compound  symmetry  system  method  CBM depth below vacuum [eV]
In2Ti2O7  C2/m  (111) surface, ending in O over O and In, from the bulk band edges  r2SCAN meta-GGA  3.4
beta-BaB4O7(0 0 1) surface  -  terminated by BaB2O3 (out of BaB4O3) over 2 B (out of BaB4O3), 4 O, 4 O, BaB4O3 and BaB4O3, from the bulk band edges  r2SCAN meta-GGA  -1.6